DFT results

Q: What does r2SCAN give for NiCu2Zn [No. 123]?
A: The electron-phonon resistivity at 300 K is 4.0 micro-ohm cm.